formula	symmetry	functional	remark	magnetic moment [μB per formula unit]
monoclinic WCrLaCaO$_6$	#7	r2SCAN+U	-	1.0
Mn3FeZn2Al2	Fmmm	r2SCAN-L	another spin order may be lower	10.63
rhombohedral RuBa$_3$LiO$_6$	#167	r2SCAN	-	0.00
tetragonal Bi$_2$GaBa	#139	r2SCAN+rVV10	-	0.00
cubic Nb$_3$HfC$_4$	#221	r2SCAN	-	0.00
rhombohedral Ni$_3$Li$_2$TeO$_8$	#166	PBE+U	another spin order may be lower	4.00
monoclinic Nb$_2$TiMg	#11	r2SCAN	the magnetic order is undecided	0.10
triclinic Ba$_6$Mo$_5$O$_{24}$As	#2	r2SCAN	the magnetic order is undecided	1.00
tetragonal Ru$_2$MgO$_6$	#136	r2SCAN	-	0.00
trigonal Cs$_3$HfMo$_2$S$_6$O$_{24}$	#143	r2SCAN+U	the magnetic order is undecided	5.00
trigonal V$_2$ZrSSe$_5$	#156	r2SCAN+rVV10	another spin order may be lower	2.11
Mg2SnO4	P-3m1	r2SCAN	-	0.00